Simulation summary

HfNCl/Mo$_{0.5}$W$_{0.5}$Te$_2$ bilayer; HSE06 with r2SCAN's spin-orbit shift; calculated E$_g$(Mo$_{0.5}$W$_{0.5}$Te$_2$) 1.286 eV; calculated E$_g$(HfNCl) 3.373 eV
SnS on ZrNBr; HSE06 with r2SCAN's spin-orbit shift; calculated E$_g$(ZrNBr) 2.579 eV; calculated E$_g$(SnS) 2.126 eV
PtS$_2$/MoSi$_2$N$_4$ bilayer; HSE06 with r2SCAN's spin-orbit shift; calculated E$_g$(MoSi$_2$N$_4$) 2.396 eV; calculated E$_g$(PtS$_2$) 2.621 eV
Bi2Te2Se on MoO3; HSE06 with r2SCAN's spin-orbit shift (remark: unreliable, as it has next to no gap); calculated E$_g$(MoO$_3$) 3.04 eV